Calculations on Tl2MgBaCl6 in R-3 with MACE-MPA-0 (machine-learned potential) (remark: without LO-TO splitting) yield an ω_max(Γ) of 225 cm-1.

With PET-OMat-S (machine-learned potential), we obtain for InZrHf in P4/nmm (remark: without LO-TO splitting) an ω_max(Γ) of 174 cm-1.

With r²SCAN, we obtain for KMoO6As in Pnma (remark: without LO-TO splitting) an ω_max(Γ) of 1010 cm-1.

Calculations on NaNiSO4F in C2/c with r2SCAN+U (remark: without LO-TO splitting) yield an ω_max(Γ) of 1148 cm-1.

With PET-OMat-S (machine-learned potential), we obtain for AuRuTa4 in P4/mmm (remark: doubtful: it relaxed to a cell whose proportions differ from the given one's by over 8%; without LO-TO splitting) an ω_max(Γ) of 182 cm-1.

Calculations on HfYNO2 in I212121 with MACE-MPA-0 (machine-learned potential) (remark: without LO-TO splitting) yield an ω_max(Γ) of 810 cm-1.

Calculations on MoCuO4 in Cm with r²SCAN (remark: without LO-TO splitting) yield an ω_max(Γ) of 925 cm-1.

With PET-OMAD-S+D3(BJ) (machine-learned potential), we obtain for SrRuCdH6 in Cm (remark: without LO-TO splitting) an ω_max(Γ) of 1880 cm-1.

With PET-OMAD-S (machine-learned potential), we obtain for AuWTi2 in Ama2 (remark: without LO-TO splitting) an ω_max(Γ) of 313 cm-1.

With HSE, we obtain for Sb3AlNAs3 in Cm (remark: doubtful: it relaxed to a cell whose proportions differ from the given one's by over 8%; without LO-TO splitting) an ω_max(Γ) of 695 cm-1.

Calculations on In2Al2SbAs3 in P-4m2 with MACE-MPA-0 (machine-learned potential) (remark: without LO-TO splitting) yield an ω_max(Γ) of 317 cm-1.

With r2SCAN+rVV10, we obtain for InGeTe3 in P-31m (remark: without LO-TO splitting) an ω_max(Γ) of 286 cm-1.

With HSE, we obtain for Ga2In2Ba in I4/mmm (remark: without LO-TO splitting) an ω_max(Γ) of 210 cm-1.

Calculations on Cu4AuLa in F-43m with MACE-MPA-0 (machine-learned potential) (remark: without LO-TO splitting) yield an ω_max(Γ) of 209 cm-1.

With GGA-PBEsol, we obtain for Al2PdMn in P4/mmm (remark: without LO-TO splitting) an ω_max(Γ) of 327 cm-1.

Calculations on AuLa2LiO2Se2 in P-4m2 (ε_biax = +2.4% in the (001) plane, all other strains zero) with r2SCAN+D3(BJ)-ATM (remark: without LO-TO splitting) yield an ω_max(Γ) of 422 cm-1.

With GGA-PBEsol, we obtain for Ge2BiGaSe5 in Cm (on the lattice of Ge2BiSbSe5) (remark: without LO-TO splitting) an ω_max(Γ) of 226 cm-1.

Calculations on HfLi2Cl6 in R-3 (-1% [11-20] uniaxial strain) with HSE06+D3 (remark: without LO-TO splitting) yield an ω_max(Γ) of 335 cm-1.

With r²SCAN, we obtain for ZnAs in P-1 (remark: without LO-TO splitting) an ω_max(Γ) of 256 cm-1.

Calculations on Mn3Mo2Si in R-3m (using the Nb2Mn3Si cell parameters) with r²SCAN (remark: without LO-TO splitting) yield an ω_max(Γ) of 481 cm-1.

Calculations on C7H6FNO4 in C2/c with r2SCAN+rVV10 (remark: without LO-TO splitting) yield an ω_max(Γ) of 3208 cm-1.

Calculations on RhPt3 in Pm-3m (at 4 gigapascals) with HSE (remark: without LO-TO splitting) yield an ω_max(Γ) of 216 cm-1.

With r2SCAN+rVV10, we obtain for Pb3Bi2Te6 in Fddd (remark: without LO-TO splitting) an ω_max(Γ) of 125 cm-1.

With PET-MAD-S 1.6 (machine-learned potential), we obtain for Sn3GeC10 in R3m (remark: without LO-TO splitting) an ω_max(Γ) of 1223 cm-1.

With GGA-PBEsol, we obtain for NaLiAu2F8 in C2/m (+1.2% biaxial strain in the (001) plane) (remark: without LO-TO splitting) an ω_max(Γ) of 594 cm-1.

With r²SCAN, we obtain for ScAl3N4 in R3m (+1.5% biaxial strain in the (0001) plane) (remark: without LO-TO splitting) an ω_max(Γ) of 819 cm-1.

With GGA-PBEsol, we obtain for MgRbCsH4 in Cmcm (remark: without LO-TO splitting) an ω_max(Γ) of 1172 cm-1.

With r²SCAN, we obtain for Hg3OCl4 in P213 (remark: without LO-TO splitting) an ω_max(Γ) of 589 cm-1.

Calculations on ZrCuF6 in I4/m with rev-vdW-DF2 (remark: without LO-TO splitting) yield an ω_max(Γ) of 633 cm-1.

With r²SCAN, we obtain for Na4P3 in Cmcm (remark: without LO-TO splitting) an ω_max(Γ) of 480 cm-1.

With r²SCAN, we obtain for Ga4InP3As2 in R3m (remark: without LO-TO splitting) an ω_max(Γ) of 380 cm-1.

Calculations on InY2La in P4/mmm with MACE-MPA-0 (machine-learned potential) (remark: without LO-TO splitting) yield an ω_max(Γ) of 137 cm-1.